Simulation summary

| Crystal | Symmetry | Theory | C$_V$,m at 50 K [J/(mol K)] | C$_V$,m at 100 K [J/(mol K)] | C$_V$,m at 200 K [J/(mol K)] | C$_V$,m at 298 K [J/(mol K)] | C$_V$,m at 600 K [J/(mol K)] | C$_V$,m at 1000 K [J/(mol K)] | measured |
|---|---|---|---|---|---|---|---|---|---|
| tetragonal Fr$_2$CaH$_4$ | I4/mmm | r2SCAN | 51.1 | 68.6 | 96.6 | 120.4 | 154.0 | 166.6 | - |
| LiSr2(CN2)Br3 | Fd-3m | r2SCAN | 79.2 | 135.0 | 174.6 | 189.9 | 207.0 | 216.0 | - |
| Bi5Ga3Cl12 | R-3c | r2SCAN+rVV10 | 240 | 356 | 442 | 470 | 490 | 496 | - |
| HgCdS2 | P3m1 | r2SCAN+rVV10 | 40.0 | 63.2 | 86.4 | 93.2 | 98.0 | 99.2 | - |
| monoclinic Ca$_2$Ag$_3$TaO$_6$ | C2/m | r2SCAN | 67 | 124 | 204 | 245 | 283 | 293 | - |
| tetragonal HoAgTe$_2$ | P$\bar{4}$2$_1$m | r2SCAN+rVV10 | 57.2 | 84.4 | 95.6 | 98.0 | 99.2 | 99.6 | - |
| cubic TaRuAs | F$\bar{4}$3m | r2SCAN | 15.3 | 43.2 | 64.2 | 69.6 | 73.5 | 74.4 | - |
| monoclinic BiSb$_3$Te$_6$ | Cm | r2SCAN+rVV10 | 153 | 217 | 240 | 245 | 248 | 249 | - |
| tetragonal LaZn$_2$PN$_4$ | I$\bar{4}$2m | r2SCAN | 23.2 | 62.4 | 113.6 | 144.0 | 180.0 | 192.0 | - |
| α-NaFeO$_2$ | - | r2SCAN+U | 6.4 | 28.8 | 64.4 | 80.4 | 94.0 | 97.6 | NaFeO2 (phase not stated): heat capacity 84.24 J/(mol K) (296.11 K) |
| MgSb2F12 | C2 | r2SCAN+rVV10 | 58 | 142 | 246 | 297 | 351 | 364 | - |
| monoclinic CrSbSe$_4$ | C2/m | r2SCAN+rVV10 | 46.2 | 99.6 | 133.2 | 142.2 | 147.6 | 148.8 | - |
| cubic Ba$_2$ErRuO$_6$ | Fm$\bar{3}$m | r2SCAN | 48 | 107 | 174 | 205 | 236 | 244 | - |
| tetragonal SrLaGaO$_4$ | I4mm | r2SCAN | 27.3 | 71.4 | 122.5 | 144.9 | 165.9 | 171.5 | - |
| orthorhombic SrLaON | Pmma | r2SCAN | 21.2 | 49.2 | 78.0 | 88.4 | 96.8 | 98.8 | - |
| RbLuSe2 | R-3m | r2SCAN+rVV10 | 46.0 | 78.8 | 93.6 | 96.8 | 99.2 | 99.6 | - |
| CaMn3Cl8 | R-3m | r2SCAN+U+rVV10 | 84 | 187 | 262 | 281 | 295 | 298 | - |
| tetragonal KMnF$_3$ | I4/mcm | r2SCAN+U | 33.0 | 70.5 | 102.0 | 113.0 | 121.5 | 123.5 | KMnF3 (cubic perovskite, Pm-3m): heat capacity 115.1 J/(mol K) (298 K) |
| yavapaiite (KFe(SO$_4$)$_2$) | - | r2SCAN+U | 44 | 96 | 158 | 198 | 258 | 282 | - |
| Y3MnO6 | Cmc21 | r2SCAN+U | 26 | 81 | 161 | 200 | 235 | 244 | - |
| rhombohedral Cs$_2$B$_{12}$Cl$_{12}$ | R$\bar{3}$ | r2SCAN | 148 | 247 | 359 | 445 | 569 | 616 | - |
| rhombohedral In$_2$Nb$_6$VCl$_{18}$ | R$\bar{3}$ | r2SCAN+U | 176 | 386 | 567 | 621 | 659 | 670 | - |
| LaMnSbO6 | P312 | r2SCAN+U | 26.1 | 64.8 | 127.8 | 166.5 | 206.1 | 217.8 | - |
| monoclinic AlCrW$_2$O$_8$ | P2/c | r2SCAN+U | 20 | 66 | 157 | 212 | 271 | 289 | - |
| triclinic SrVO$_3$ | P$\bar{1}$ | r2SCAN+U | 19.5 | 45.5 | 78.5 | 96.0 | 115.5 | 121.0 | - |
| KBePO4 | Pna21 | r2SCAN | 20.3 | 48.3 | 84.7 | 110.6 | 149.1 | 163.8 | - |
| TbCuB5O10 | Ibam | r2SCAN | 32 | 92 | 178 | 240 | 343 | 389 | - |
| tetragonal LaRu$_2$Ge$_2$ | I4/mmm | r2SCAN | 35.5 | 77.5 | 108.5 | 117.0 | 122.5 | 124.0 | - |
| Ag2HgSnSe2S2 | Fmm2 | r2SCAN+rVV10 | 89.6 | 140.0 | 178.4 | 189.6 | 196.8 | 198.4 | - |
| orthorhombic ordered Sn$_{0.875}$Ge$_{0.125}$O$_2$ | Immm | r2SCAN | 6.0 | 20.4 | 42.3 | 54.9 | 68.4 | 72.3 | - |
| tetragonal LaZnPO | P4/nmm | r2SCAN | 23.2 | 51.6 | 79.2 | 89.2 | 96.8 | 98.8 | - |
| tetragonal Ba$_2$ThS$_6$ | P4$_2$/nmc | r2SCAN+rVV10 | 76.5 | 144.9 | 192.6 | 207.9 | 219.6 | 223.2 | - |